DFT results

Crystal; Space group; Theory; n(0); Electronic part of the relative permittivity (ε_el); Refractive index n (λ = 589 nm); Birefringence in the long-wavelength limit; Δn(589 nm); Photon energy hν at the 1 per micron onset of direct absorption [eV]
AgAs₁₅; P1̄; r2SCAN+rVV10 shifted to the HSE06 gap; 3.65; 13.3; 4.19; 0.477; 0.175; 1.36
Cs₃CeAc₂O₆; C2/m; r2SCAN+U shifted to the HSE06 gap; 1.89; 3.57; 1.92; 0.034; 0.064; 2.79